Calculated properties

DFT-r2SCAN gives Zn2GaAsN4 (Pmn21, no. 31) (element: N) a mean screening shift of N 1s of 0.86 eV.